First-principles data

At the SevenNet-0 (machine-learned potential) level, ScCu3O6 (space group Cmmm) shows a unit cell volume of 209.0 Å³, a number of formula units Z of 2 and a volume per atom of 10.45 Å³. At the DFT-PBEsol level, AuCaB (space group No. 187) shows a volume of the conventional unit cell of 53.24 Å³ and a number of formula units Z of 1. At the DFT-r2SCAN level, Ruddlesden–Popper V3Sr4O10 shows a unit cell volume of 410.0 Å³, a number of atoms in the cell of 34 and a volume per atom of 12.06 Å³. At the PBE+U level, Mn3Fe2Ba3O12 (space group No. 189) shows a unit cell volume (20 atoms) of 306.6 Å³. According to DFT-r2SCAN, PtRu2U (space group No. 123) has a unit cell volume of 129.0 Å³ and a number of formula units Z of 2. According to DFT-PBEsol, In2Pt4CdMgBa2 (space group No. 21) has a unit cell volume of 461.2 Å³ and a number of formula units Z of 2. According to DFT-HSE06, Al2GaHf (space group No. 69) has a unit cell volume (16 atoms) of 274.9 Å³. According to DFT-r2SCAN, TaBa2O4 (space group No. 139) has a conventional cell volume (Z = 2) of 224.5 Å³. At the MACE-MPA-0 (machine-learned potential) level, PdCu3N (space group No. 221) shows a cell volume (5 atoms) of 58.11 Å³. According to MACE-MPA-0 (machine-learned potential), Y2TeO6 (space group No. 148) has a unit cell volume (hexagonal axes, Z = 3) of 476.7 Å³ and a volume per atom of 17.65 Å³. According to DFT-r2SCAN, HfTi2Zn2Al2 (space group P2/m) has a cell volume V (Z = 1) of 113.7 Å³ and a volume per atom of 16.24 Å³. At the HISS+SOC level, Mo3WO12 (space group P1) shows a unit cell volume of 216.1 Å³ and a number of atoms in the cell of 16. At the r2SCAN+rVV10 level, Al2Hg9Ge4F24 (space group No. 147) shows a volume of the conventional unit cell of 559.6 Å³ and a number of formula units Z of 1. According to HSEsol, Cu2SiSe3 (space group No. 9) has a volume of the conventional unit cell (24 atoms) of 486.7 Å³. According to DFT-PBEsol, Bi2NiSr3O9 (space group No. 164) has a unit-cell volume of 205.1 Å³ and a number of formula units Z of 1. According to SevenNet-0 (machine-learned potential), TiZr3O8 (space group No. 38) has a conventional cell volume of 273.3 Å³, a number of formula units Z of 2 and a volume per atom of 11.39 Å³. According to DFT-PBEsol, BiInO2 (space group No. 194) has a volume of the unit cell of 133.6 Å³ and a number of formula units Z of 2. At the DFT-PBEsol level, FeMnCaP2 (space group No. 119) shows a unit-cell volume (Z = 2) of 142.2 Å³ and a volume per atom of 14.22 Å³. According to DFT-r2SCAN, ordered PbSn0.5Si1.5C3 (space group No. 1) has a volume of the conventional unit cell of 168.0 Å³, a number of atoms in the cell of 12 and a volume per atom of 14.00 Å³. At the RPBE level, C15 Cr2Zr (space group No. 227) shows a volume of the conventional unit cell (24 atoms) of 371.0 Å³. At the PET-MAD-S 1.6 (machine-learned potential) level, SrBa3S4 (space group No. 221) shows a unit cell volume of 254.7 Å³ and a number of formula units Z of 1. At the PET-OMAD-S (machine-learned potential) level, PtPdSi2 (space group Pmc21) shows a volume of the conventional unit cell (Z = 2) of 117.7 Å³. At the DFT-r2SCAN level, Ga4Ni3La (space group No. 123) shows a volume of the unit cell of 130.6 Å³, a number of atoms in the cell of 8 and a volume per atom of 16.32 Å³. At the DFT-PBEsol level, CaCH2Se3Cl (space group C2/m) shows a cell volume of 648.5 Å³ and a number of atoms in the cell of 32. At the PBE+D3(BJ) level, 2H-TaS2 (space group P63/mmc) shows a unit-cell volume (6 atoms) of 113.4 Å³. According to optB88-vdW, orthorhombic PbSrO3 (space group No. 62) has a cell volume (20 atoms) of 303.8 Å³ and a volume per atom of 15.19 Å³. According to PET-OMAD-S (machine-learned potential), TiBaO3 (space group No. 38) has a conventional cell volume of 127.7 Å³, a number of formula units Z of 2 and a volume per atom of 12.77 Å³. According to HISS+SOC, La2Rh3Pt (space group R-3m) has a unit cell volume (hexagonal axes, 18 atoms) of 336.1 Å³ and a volume per atom of 18.67 Å³. According to DFT-r2SCAN, SnIn4Co2Hf4 (space group No. 10) has a unit cell volume of 218.6 Å³ and a number of atoms in the cell of 11. According to DFT-r2SCAN, Al2AsBi (space group I-42d) has a cell volume V (16 atoms) of 432.9 Å³. According to DFT-PBEsol, Hf4C3N (space group No. 166) has a conventional cell volume (hexagonal axes, Z = 3) of 288.4 Å³. According to MACE-MPA-0 (machine-learned potential), δ-WN has a volume of the conventional unit cell of 19.67 Å³ and a number of formula units Z of 1.